Computed values

PBE gives Be2Tc [Fd-3m] an E_f of -0.38 eV atom⁻¹.
r2SCAN gives Zr2HgLiTe4 [P-3m1] a ρ_calc of 6.31 g/cm^3, a cohesive energy per atom of 3.76 eV atom⁻¹ and a D(EF) of 0.35 per eV per atom.